Calculated properties

DFT-PBEsol gives HfPd2In (space group P4/mmm, no. 123) ((001) biaxial strain, ε∥ = +1.6%, ε⊥ = 0) (remark: without LO-TO splitting) a top zone-centre optical mode of 159 1/cm.
DFT (LDA) gives In4AlP5 (space group I-4m2, no. 119) (remark: without LO-TO splitting) a top zone-centre optical mode of 414 1/cm.